Computed values

CsBrF4 (space group C2/c)
functional: DFT-r2SCAN
formation energy from the elements: -1.75 eV atom⁻¹

MgZnBi₄Se₈ (space group No. 160)
functional: DFT-HSE06
formation energy from the elements: -0.48 eV atom⁻¹

chalcopyrite MgGeP₂
functional: SevenNet-l3i5 (machine-learned potential)
formation energy from the elements: -0.32 eV atom⁻¹

Na₂TeBr₃Cl₃ (space group No. 8)
functional: DFT-r2SCAN
formation energy from the elements: -1.19 eV atom⁻¹

BaSc2AgZn (space group I4mm)
functional: r2SCAN+D3(BJ)+SOC
formation energy from the elements: -0.03 eV atom⁻¹

K3Pb2PaO6 (space group P-3m1)
functional: DFT-r2SCAN
formation energy from the elements: -2.24 eV atom⁻¹

Ba₂OsC₂ (space group No. 12)
functional: DFT-r2SCAN
formation energy from the elements: 0.04 eV atom⁻¹

Pd₂GeO₆ (space group No. 12)
functional: DFT (LDA)
remark: doubtful: it includes the strain energy of another functional's geometry
formation energy from the elements: -1.11 eV atom⁻¹

Pt₄GeS₄Se (space group No. 160)
functional: DFT-PBEsol
formation energy from the elements: -0.07 eV atom⁻¹

CuAg₃Au₃In₃ (space group No. 156)
functional: DFT-PBEsol
formation energy from the elements: -0.06 eV atom⁻¹

CuZnHgBTe₄ (space group No. 82)
functional: MACE-MPA-0 (machine-learned potential)
formation energy from the elements: -0.07 eV atom⁻¹

Ca₂AsSe (space group No. 166)
functional: DFT-r2SCAN
formation energy from the elements: -1.63 eV atom⁻¹

α-ThSi2-type LaSi2 (space group I41/amd)
functional: rev-vdW-DF2
formation energy from the elements: -0.68 eV atom⁻¹
experimental value: formation enthalpy = -183 kJ/mol (298 K)

Er₂Zr₃Sn₄ (space group No. 193)
functional: DFT-r2SCAN
formation energy from the elements: -0.62 eV atom⁻¹

Ni₈Pt₆Zn (space group No. 2)
functional: DFT-r2SCAN
formation energy from the elements: -0.14 eV atom⁻¹

Ag₂HgGeSe₂Te₂ (space group No. 42)
functional: DFT-HSE06
formation energy from the elements: -0.23 eV atom⁻¹

Ag₄Zn₂Al (space group No. 65)
functional: DFT-r2SCAN
formation energy from the elements: 0.01 eV atom⁻¹

MgYNO (space group Pca21)
functional: DFT-PBEsol
formation energy from the elements: -2.24 eV atom⁻¹

Ba2TcO4 (space group I4/mmm)
functional: TM
remark: doubtful: it includes the strain energy of another functional's geometry
formation energy from the elements: -2.39 eV atom⁻¹

FeGa (space group Pm-3m)
functional: PET-OMat-S (machine-learned potential)
formation energy from the elements: -0.04 eV atom⁻¹

La₆ZnGe₂ (space group No. 71)
functional: DFT-r2SCAN
formation energy from the elements: -0.53 eV atom⁻¹

Ba₂La₂Ag₂SeS₅ (space group No. 8)
functional: r2SCAN+SOC
remark: doubtful: it includes the strain energy of another functional's geometry
formation energy from the elements: -1.90 eV atom⁻¹

Mn₂RuC₆P₆ (space group No. 162)
functional: MACE-MPA-0 (machine-learned potential)
formation energy from the elements: 1.05 eV atom⁻¹

CrCo₂ (space group No. 8)
functional: MACE-MPA-0 (machine-learned potential)
formation energy from the elements: 0.09 eV atom⁻¹

FrTe₃Se (space group No. 2)
functional: r2SCAN+rVV10
formation energy from the elements: -0.45 eV atom⁻¹

RbKNa2SeS (space group Imm2)
functional: optB88-vdW
remark: doubtful: it includes the strain energy of another functional's geometry
formation energy from the elements: -1.23 eV atom⁻¹

Cu₂NiAlS₄ (space group No. 7)
functional: DFT-r2SCAN
formation energy from the elements: -0.64 eV atom⁻¹

Ag₂InAsS₄ (space group No. 39)
functional: mBEEF
remark: doubtful: it includes the strain energy of another functional's geometry
formation energy from the elements: -0.27 eV atom⁻¹

PbGeAs₂O₈ (space group No. 12)
functional: DFT-HSE06
formation energy from the elements: -1.40 eV atom⁻¹

Sr₂UZnO₆ (space group No. 225)
functional: DFT-PBEsol
formation energy from the elements: -2.76 eV atom⁻¹

CeEuF₆ (space group No. 225)
functional: DFT-r2SCAN
formation energy from the elements: -4.12 eV atom⁻¹

PbSiCSn (space group No. 156)
functional: DFT-PBEsol
formation energy from the elements: 0.63 eV atom⁻¹